Simulation summary

compound & symmetry & theory & remark & result \\
\hline
Ba3Y2Ge3O12 & Ia-3d & r2SCAN meta-GGA & - & magnetic moment per formula unit 0.00 μB \\
Mo2Os7C & P-6m2 & r2SCAN meta-GGA & - & total spin moment per formula unit 0.00 μB \\
CaLaBe2Si2 & P-3m1 & DFT (PBEsol) & - & net magnetic moment 0.00 μB/formula unit \\
Sc3FeN & Pm-3m & LDA+SOC & another spin order may be lower & net magnetic moment 0.88 μB/formula unit \\
cubic Na3SbS4 & - & r²SCAN+rVV10 & - & total magnetic moment 0.00 μB/formula unit \\
CdAsP & Pna2_1 & r²SCAN+rVV10 & - & magnetic moment per formula unit 0.00 μB \\
BaCaSn2Sb4 & Cm & r2SCAN meta-GGA & - & total spin moment 0.00 μB/formula unit \\
Zr2Ir3In2 & R-3m & r2SCAN meta-GGA & - & total spin moment 0.00 μB per formula unit \\
NaAuBr4 & P-42c & HSE06 hybrid DFT & - & net magnetic moment per f.u. 0.00 Bohr magnetons \\
Ca2CuO2I2 & P4/mnc & r²SCAN+U+rVV10 & - & total spin moment 0.00 μB/formula unit \\
MnCoNiGe & F-43m & revPBE & - & total spin moment 4.80 μB per formula unit \\
LiScRuGe & F-43m & r2SCAN meta-GGA & - & magnetic moment per formula unit 0.00 μB \\
Ca2PtZnGe2 & P-6m2 & r²SCAN+rVV10 & the magnetic order is undecided & magnetic moment 0.27 μB per formula unit \\
HfZrVTe4Se2 & P1 & rVV10 & another spin order may be lower & magnetic moment 1.36 μB per formula unit \\
NiN6H12O4 & C2/m & r²SCAN+rVV10 & - & total spin moment 2.00 μB per formula unit \\
SrZn4S5 & P213 & r²SCAN+rVV10 & - & magnetic moment 0.00 μB/formula unit \\
AcCo4O8 & C2/m & r²SCAN+U & - & magnetic moment per formula unit 0.00 μB \\
C8H20Cu3N2O14P4 & P-1 & r²SCAN+rVV10 & - & net magnetic moment 1.00 μB per formula unit \\
Ti6S7 & Pmm2 & r²SCAN+rVV10 & - & total spin moment 0.00 μB/formula unit \\
HfPt8 & I4/mmm & r2SCAN meta-GGA & - & net magnetic moment 0.00 μB per formula unit \\
Ba24Zr2TaMoO32 & P4/mmm & r2SCAN meta-GGA & the magnetic order is undecided & magnetic moment 3.0 μB/formula unit \\
KCrO3F & Cc & r²SCAN+rVV10 & - & magnetic moment per formula unit 0.00 μB \\
LiTl2TiCl6 & R-3 & r2SCAN meta-GGA & another spin order may be lower & total spin moment 1.0 μB per formula unit \\
RbI & F-43m & r2SCAN meta-GGA & - & M_tot 0.00 μB per formula unit \\